DFT results

| Crystal | Space group | Method | Remark | Result |
|---|---|---|---|---|
| O3V2 | Pnma, no. 62 | PBE | another spin order may be lower | total magnetic moment 3.16 μB/formula unit |
| Hg2TeY | Cmcm, no. 63 | r2SCAN+rVV10 | - | total magnetic moment per formula unit 0.00 μB |
| LuO3V | Pm-3m, no. 221 | WC | doubtful | total magnetic moment 0.48 μB per formula unit |
| Ga8Sn | I4/mmm, no. 139 | r²SCAN | - | magnetic moment 0.00 μB per formula unit |
| Gd2Se4Sr | I-42d, no. 122 | r²SCAN | - | net magnetic moment 0.00 μB/formula unit |
| Pd5Co3Ni2 | Cmmm | LDA | another spin order may be lower | magnetic moment 8.71 μB/formula unit |
| Br2F2Ru | Cmmm, no. 65 | rVV10 | not the ground state | magnetic moment 2.0 μB per formula unit |
| Fe10Ge2Y | Immm, no. 71 | PBE | - | total magnetic moment 21.10 μB per formula unit |
| YAG (Al5O12Y3) | Ia-3d, no. 230 | HSE06 | - | net moment 0.00 μB/formula unit |
| Hf3N3O3Tm | I2_13, no. 199 | r²SCAN | 4f moments left out | net magnetic moment 0.00 μB/formula unit |
| B2 ScIr | Pm-3m | RPBE | - | total magnetic moment 0.00 μB/formula unit |
| FeMn4Ni4Pt | P4/m, no. 83 | r2SCAN+rVV10 | another spin order may be lower | magnetic moment per formula unit 22.19 μB |
| Ti5Cu8Ga3 | Pm-3m | r²SCAN | - | total magnetic moment 2.47 μB per formula unit |
| C28H24CoN4O10 | P-1, no. 2 | r2SCAN+rVV10 | - | magnetic moment 0.00 μB/formula unit |
| AgAlInLiSe4 | I-4, no. 82 | HSE06+D3 | - | total spin moment 0.00 μB per formula unit |
| Hf3LiS6 | P-31m, no. 162 | rev-vdW-DF2 | - | net magnetic moment 0.00 μB/formula unit |